According to r2SCAN+rVV10, RbHg2RuBr8 (P-1) has an electron density-of-states effective mass of 3.8 m_0, a CB effective density of states at room temperature of 1.9e+20 cm⁻³, a separation between the lowest conduction band and the next one of the same spin of 0.89 eV, an E_CBM(opposite spin) − E_CBM of 0.91 eV, a hole effective mass mp* of 3.3 m_0 and a hole DOS mass mdh of 4.5 m_0.

According to r2SCAN, Na2Ag2USe4 (C2/m) has an electron density-of-states effective mass of 2.8 m_0, a CB effective density of states at room temperature of 1.2e+20 cm⁻³, a separation between the lowest conduction band and the next one of the same spin of 0.19 eV, an E_CBM(opposite spin) − E_CBM of 0.79 eV, a hole effective mass mp* of 1.6 m_0 and a hole DOS mass mdh of 2.1 m_0.

According to r2SCAN+rVV10, MgCd2Te3 (Cc) has an electron density-of-states effective mass of 0.14 m_0, a CB effective density of states at room temperature of 1.3e+18 cm⁻³, an energy distance from the lowest conduction band to the next of 0.73 eV, a hole effective mass mp* of 0.70 m_0, a hole DOS mass mdh of 1.9 m_0 and an effective density of states in the valence band at room temperature of 6.6e+19 cm⁻³.

At the r2SCAN level, La2O2(SeO3) (Pc) shows an electron density-of-states effective mass of 6.8 m_0, a CB effective density of states at room temperature of 4.4e+20 cm⁻³, an energy distance from the lowest conduction band to the next of 0.01 eV, a hole effective mass mp* of 6.2 m_0, a hole DOS mass mdh of 9.6 m_0 and an effective density of states in the valence band at room temperature of 7.4e+20 cm⁻³.

At the r2SCAN+U level, olivine FePO4 (Pnma) shows an electron density-of-states effective mass of 23 m_0, a CB effective density of states at room temperature of 2.8e+21 cm⁻³, a separation between the lowest conduction band and the next one of the same spin of 0.00 eV, a hole effective mass mp* of 5.1 m_0, a hole DOS mass mdh of 7.8 m_0 and an effective density of states in the valence band at room temperature of 5.5e+20 cm⁻³.

At the r2SCAN level, Ba2UN3 (Cmme) shows an electron density-of-states effective mass of 1.1 m_0, a CB effective density of states at room temperature of 2.8e+19 cm⁻³, a separation between the lowest conduction band and the next one of the same spin of 0.29 eV, a hole effective mass mp* of 1.2 m_0, a hole DOS mass mdh of 1.7 m_0 and an effective density of states in the valence band at room temperature of 5.7e+19 cm⁻³.

According to r2SCAN, AgRuF6 (R-3) has an electron density-of-states effective mass of 6.3 m_0, a CB effective density of states at room temperature of 3.9e+20 cm⁻³, a separation between the lowest conduction band and the next one of the same spin of 0.06 eV, a hole effective mass mp* of 43 m_0, a hole DOS mass mdh of 25 m_0 and an effective density of states in the valence band at room temperature of 3.2e+21 cm⁻³.

According to r2SCAN+rVV10, AlSiS3 (P-31m) has an electron density-of-states effective mass of 0.72 m_0, a CB effective density of states at room temperature of 1.5e+19 cm⁻³, an energy distance from the lowest conduction band to the next of 0.45 eV, a hole effective mass mp* of 1.7 m_0, a hole DOS mass mdh of 6.1 m_0 and an effective density of states in the valence band at room temperature of 3.8e+20 cm⁻³.

According to r2SCAN, TlCd2SbO6 (R3) has an electron density-of-states effective mass of 0.16 m_0, a CB effective density of states at room temperature of 1.6e+18 cm⁻³, an energy distance from the lowest conduction band to the next of 4.47 eV, a hole effective mass mp* of 3.2 m_0, a hole DOS mass mdh of 5.1 m_0 and an effective density of states in the valence band at room temperature of 2.9e+20 cm⁻³.

According to r2SCAN+rVV10, BaIn2Se4 (I422) has an electron density-of-states effective mass of 0.65 m_0, a CB effective density of states at room temperature of 1.3e+19 cm⁻³, an energy distance from the lowest conduction band to the next of 1.30 eV, a hole effective mass mp* of 1.2 m_0, a hole DOS mass mdh of 3.4 m_0 and an effective density of states in the valence band at room temperature of 1.6e+20 cm⁻³.

According to r2SCAN+rVV10, La7CoCl12 (R-3) has an electron density-of-states effective mass of 13 m_0, a CB effective density of states at room temperature of 1.2e+21 cm⁻³, an energy distance from the lowest conduction band to the next of 0.00 eV, a hole effective mass mp* of 3.1 m_0, a hole DOS mass mdh of 7.3 m_0 and an effective density of states in the valence band at room temperature of 4.9e+20 cm⁻³.

At the r2SCAN+rVV10 level, CsMgPuS3 (Cmcm) shows an electron density-of-states effective mass of 20 m_0, a CB effective density of states at room temperature of 2.3e+21 cm⁻³, a separation between the lowest conduction band and the next one of the same spin of 0.00 eV, a hole DOS mass mdh of 27 m_0, an effective density of states in the valence band at room temperature of 3.6e+21 cm⁻³ and an energy offset ΔE to the next same-spin valence band of 0.00 eV.

At the r2SCAN level, clinokurchatovite (CaMgB2O5) shows an electron density-of-states effective mass of 0.52 m_0, a CB effective density of states at room temperature of 9.4e+18 cm⁻³, an energy distance from the lowest conduction band to the next of 0.46 eV, a hole effective mass mp* of 6.4 m_0, a hole DOS mass mdh of 5.8 m_0 and an effective density of states in the valence band at room temperature of 3.5e+20 cm⁻³.

According to r2SCAN, Cs3HfF7 (Cm) has an electron density-of-states effective mass of 0.51 m_0, a CB effective density of states at room temperature of 9.1e+18 cm⁻³, an energy distance from the lowest conduction band to the next of 1.01 eV, a hole DOS mass mdh of 24 m_0, an effective density of states in the valence band at room temperature of 3e+21 cm⁻³ and a VB1–VB2 splitting of 0.45 eV.

At the r2SCAN+rVV10 level, C6H6ClNO2 (P21/m) shows an electron density-of-states effective mass of 2.3 m_0, a CB effective density of states at room temperature of 9e+19 cm⁻³, an energy distance from the lowest conduction band to the next of 0.52 eV, a hole effective mass mp* of 2.8 m_0, a hole DOS mass mdh of 8.1 m_0 and an effective density of states in the valence band at room temperature of 5.8e+20 cm⁻³.

According to r2SCAN, barentsite (Na7Al(CO3)2(HCO3)2F4) has an electron density-of-states effective mass of 0.60 m_0, a CB effective density of states at room temperature of 1.2e+19 cm⁻³, an energy distance from the lowest conduction band to the next of 0.33 eV, a hole effective mass mp* of 42 m_0, a hole DOS mass mdh of 20 m_0 and an effective density of states in the valence band at room temperature of 2.3e+21 cm⁻³.

At the r2SCAN+rVV10 level, GdYH2I4 (P-6m2) shows an electron density-of-states effective mass of 26 m_0, a CB effective density of states at room temperature of 3.3e+21 cm⁻³, a separation between the lowest conduction band and the next one of the same spin of 0.00 eV, a hole effective mass mp* of 1.2 m_0, a hole DOS mass mdh of 2.0 m_0 and an effective density of states in the valence band at room temperature of 6.9e+19 cm⁻³.

According to r2SCAN, SrO2 (Pnma) has an electron density-of-states effective mass of 1.7 m_0, a CB effective density of states at room temperature of 5.5e+19 cm⁻³, an energy distance from the lowest conduction band to the next of 0.00 eV, a hole effective mass mp* of 1.6 m_0, a hole DOS mass mdh of 3.4 m_0 and an effective density of states in the valence band at room temperature of 1.5e+20 cm⁻³.

According to r2SCAN, Li2O (P4_2/mnm) has an electron density-of-states effective mass of 0.85 m_0, a CB effective density of states at room temperature of 2e+19 cm⁻³, an energy distance from the lowest conduction band to the next of 0.01 eV, a hole effective mass mp* of 1.9 m_0, a hole DOS mass mdh of 2.6 m_0 and an effective density of states in the valence band at room temperature of 1.1e+20 cm⁻³.

According to r2SCAN, Rb2Re3S6 (C2/c) has an electron density-of-states effective mass of 2.0 m_0, a CB effective density of states at room temperature of 7.3e+19 cm⁻³, an energy distance from the lowest conduction band to the next of 0.03 eV, a hole effective mass mp* of 1.4 m_0, a hole DOS mass mdh of 1.5 m_0 and an effective density of states in the valence band at room temperature of 4.4e+19 cm⁻³.

According to r2SCAN+rVV10, C9H10O4 (P2_1) has an electron density-of-states effective mass of 7.9 m_0, a CB effective density of states at room temperature of 5.6e+20 cm⁻³, an energy distance from the lowest conduction band to the next of 0.00 eV, a hole effective mass mp* of 46 m_0, a hole DOS mass mdh of 22 m_0 and an effective density of states in the valence band at room temperature of 2.7e+21 cm⁻³.

According to r2SCAN, SrCuV2O7 (Pnma) has an electron density-of-states effective mass of 5.2 m_0, a CB effective density of states at room temperature of 2.9e+20 cm⁻³, a separation between the lowest conduction band and the next one of the same spin of 0.00 eV, an E_CBM(opposite spin) − E_CBM of 1.16 eV, a hole effective mass mp* of 26 m_0 and a hole DOS mass mdh of 16 m_0.

At the r2SCAN level, adamite (Zn2(AsO4)(OH)) shows an electron density-of-states effective mass of 0.37 m_0, a CB effective density of states at room temperature of 5.6e+18 cm⁻³, an energy distance from the lowest conduction band to the next of 2.16 eV, a hole effective mass mp* of 2.4 m_0, a hole DOS mass mdh of 4.9 m_0 and an effective density of states in the valence band at room temperature of 2.7e+20 cm⁻³.

At the r2SCAN+rVV10 level, C9H8N2O (P-1) shows an electron density-of-states effective mass of 6.1 m_0, a CB effective density of states at room temperature of 3.7e+20 cm⁻³, an energy distance from the lowest conduction band to the next of 0.00 eV, a hole effective mass mp* of 2.6 m_0, a hole DOS mass mdh of 3.1 m_0 and an effective density of states in the valence band at room temperature of 1.4e+20 cm⁻³.

At the r2SCAN+rVV10 level, LiAlTeSe (Cc) shows an electron density-of-states effective mass of 0.40 m_0, a CB effective density of states at room temperature of 6.2e+18 cm⁻³, an energy distance from the lowest conduction band to the next of 0.44 eV, a hole effective mass mp* of 1.2 m_0, a hole DOS mass mdh of 2.4 m_0 and an effective density of states in the valence band at room temperature of 9.5e+19 cm⁻³.

According to r2SCAN+rVV10, C12H16N6O2 (C2/c) has an electron density-of-states effective mass of 7.4 m_0, a CB effective density of states at room temperature of 5.1e+20 cm⁻³, an energy distance from the lowest conduction band to the next of 0.04 eV, a hole effective mass mp* of 4.7 m_0, a hole DOS mass mdh of 7.4 m_0 and an effective density of states in the valence band at room temperature of 5e+20 cm⁻³.

At the r2SCAN level, Lu3IrO7 (P2_1/m) shows an electron density-of-states effective mass of 8.3 m_0, a CB effective density of states at room temperature of 6e+20 cm⁻³, a separation between the lowest conduction band and the next one of the same spin of 0.00 eV, a hole effective mass mp* of 4.4 m_0, a hole DOS mass mdh of 7.7 m_0 and an effective density of states in the valence band at room temperature of 5.3e+20 cm⁻³.

According to r2SCAN+rVV10, C18H4CuF10N2O4 (P-1) has an electron density-of-states effective mass of 13 m_0, a CB effective density of states at room temperature of 1.2e+21 cm⁻³, a separation between the lowest conduction band and the next one of the same spin of 0.29 eV, a hole DOS mass mdh of 11 m_0, an effective density of states in the valence band at room temperature of 9.2e+20 cm⁻³ and an energy offset ΔE to the next same-spin valence band of 0.11 eV.

At the r2SCAN level, KCo5S8 (C2/m) shows an electron density-of-states effective mass of 5.3 m_0, a CB effective density of states at room temperature of 3.1e+20 cm⁻³, an energy distance from the lowest conduction band to the next of 0.12 eV, a hole effective mass mp* of 1.5 m_0, a hole DOS mass mdh of 3.4 m_0 and an effective density of states in the valence band at room temperature of 1.6e+20 cm⁻³.

At the r2SCAN level, Ce2Te4O11Cl2 (P-1) shows an electron density-of-states effective mass of 36 m_0, a CB effective density of states at room temperature of 5.5e+21 cm⁻³, an energy distance from the lowest conduction band to the next of 0.01 eV, a hole effective mass mp* of 1.2 m_0, a hole effective mass parallel to the layers of 1.2 m_0 and a hole DOS mass mdh of 1.2 m_0.

According to r2SCAN, LaAu2(SO4)4 (C2/m) has an electron density-of-states effective mass of 13 m_0, a CB effective density of states at room temperature of 1.1e+21 cm⁻³, a separation between the lowest conduction band and the next one of the same spin of 0.16 eV, an E_CBM(opposite spin) − E_CBM of 0.00 eV, a hole effective mass mp* of 7.1 m_0 and a hole DOS mass mdh of 3.7 m_0.

According to r2SCAN+rVV10, RbAgPuS3 (Cmcm) has an electron density-of-states effective mass of 6.4 m_0, a CB effective density of states at room temperature of 4.1e+20 cm⁻³, a separation between the lowest conduction band and the next one of the same spin of 0.00 eV, a hole effective mass mp* of 1.8 m_0, a hole DOS mass mdh of 2.9 m_0 and an effective density of states in the valence band at room temperature of 1.2e+20 cm⁻³.